DFT results

## Fr2 P1 S5 in P-1
r²SCAN+rVV10 results
E_form: -0.9 eV/atom

## Na2CoTeO6 in Cc
r²SCAN+U results
formation energy relative to the convex hull: 0.0 meV per atom
mass density: 4.68 g/cc
SOC-corrected formation energy: -1.461 eV/atom

## Cs1 K1 O4 Sb2 in C2
r²SCAN shifted to the HSE06 gap results
threshold energy for direct absorption of 1 per micrometer: 3.45 eV
calculated excess of the optical onset over the energy gap: 0.09 eV
threshold energy for direct absorption of 10 per micrometer: 4.54 eV
coefficient of direct absorption for 589 nm light: 0.00 per μm
η_max of an ideal 0.5 μm thick solar cell (direct transitions only): 1.4 %

## Ag1 Sn3 Zr5(10-10) in P63/mcm, top layer Sn, then Zr
r²SCAN results
Δz of surface Sn (positive away from the slab center): 0.04 Å

## Er1 Gd1 H2 I4 in P-6m2
r²SCAN+rVV10 shifted to the HSE06 gap results
ordinary-ray index of refraction at a wavelength of 589 nm: 2.32
RI at 589 nm (along c): 2.30

## Bi1 Ca1 Zn1 in I4/mmm
PET-OMAD-S (machine-learned potential) results
E_form: -0.4 eV/atom

## C7H4N4O3Zn in P21/c
r²SCAN results
Eg (r2SCAN, no SOC): 3.77 eV

## indium tantalate in Cmmm, negative charge carriers (e⁻)
r²SCAN with spin–orbit coupling results
thermoelectric power at 900 K and a carrier density of 1e+18 cm⁻³: -644 μV/K
thermoelectric power at 900 K and a carrier density of 1e+19 cm⁻³: -447 μV/K
thermoelectric power at 900 K and a carrier density of 1e+20 cm⁻³: -258 μV/K
thermoelectric power at 900 K and a carrier density of 1e+21 cm⁻³: -120 μV/K

## Cs1 Mn1 Se3 Sm1(010) in Cmcm, top layer Cs, then 2 Se, from the bulk band edges
r²SCAN+rVV10 results
remark: 4f levels left out
surface electron affinity: 1.1 eV

## Ag1 Au1 La4 N1 in Cmcm
r²SCAN results
Ag-site Vzz: 15.3 ×10²¹ V/m²
ηQ(Ag): 0.02
N-site Vzz: 1.92 ×10²¹ V/m²
ηQ(N): 0.02
modulus of the nitrogen nuclear quadrupole coupling e²Qq/h: 0.950 MHz
highest NQR transition frequency for N: 0.716 MHz

## Pd15 Sn4 Zr1 in P4/mmm
r²SCAN results
Zr-site Vzz: 0.88 ×10²¹ V/m²
ηQ(Zr): 0.00
modulus of the zirconium nuclear quadrupole coupling e²Qq/h: 3.74 MHz
highest NQR transition frequency for Zr: 1.12 MHz

## ferrous metasilicate in C2/c
r²SCAN+U results
maximum integrated spin magnetization within an atomic sphere: 3.51 μ_B

## Mg14 Mn1 O16 V1 in P4/mmm
r²SCAN+U results
rms thermal displacement of Mg atoms parallel to c at 298 K: 0.064 Å
√⟨u_⊥c²⟩ of Mg at 298 K: 0.064 Å
rms thermal displacement of Mn atoms parallel to c at 298 K: 0.059 Å
√⟨u_⊥c²⟩ of Mn at 298 K: 0.064 Å
rms thermal displacement of V atoms parallel to c at 298 K: 0.052 Å
√⟨u_⊥c²⟩ of V at 298 K: 0.054 Å

## S5 Sc5 Si1 in C2/m
r²SCAN results
G-modulus: 58.3 GPa
modulus of elasticity: 142 GPa
lateral contraction ratio ν: 0.22
mass density: 3.16 g/cc
bulk modulus of elasticity: 83.3 GPa
elastic anisotropy (universal index): 0.37

## Ni3 Zn1 Zr2 in P63/mmc
r²SCAN results
CIELAB lightness: 84
CIE a*: -2
CIELAB b*: 5
C*ab: 5

## Hf3Ag2In2 in C2/m
r²SCAN results
worst-axis ρ0λ: 28.1 ×10⁻¹⁶ Ω m²